V₃Ni₁₂Ga (P4/mmm)
functional: DFT (r2SCAN)
calculated band gap: 0.0 eV

InSnVF₆ (P1)
functional: hybrid DFT (HSE06)
calculated band gap: 3.0 eV